Calculated properties

We ran r2SCAN on Sr₂Ga₃ in Cmcm and found that its total magnetic moment is 0.00 μB per formula unit.
We ran PBE on SrBaRhO₄ in I4mm (remark: doubtful) and found that its magnetic moment is 0.73 μB/formula unit.
When ThRhP in P6₃/mmc is calculated with r2SCAN, the magnetic moment is 0.00 μB per formula unit.
When ZnBe₃Se₄ in P4̄3m is calculated with r2SCAN+rVV10, the net magnetic moment is 0.00 μB/formula unit.
When Ti5In2Sb in I4/mmm is calculated with r2SCAN, the total magnetic moment is 0.00 μB per formula unit.
We ran r2SCANh on La₇SnTa₇MoO₃₂ in P1 and found that its net magnetic moment per f.u. is 0.00 Bohr magnetons.
We ran r2SCAN+rVV10 on PtI₂ in I4₁/a and found that its magnetic moment per formula unit is 0.00 μB.
When ScHfTaO₆ in P321 is calculated with r2SCAN, the net moment per formula unit is 0.00 μB.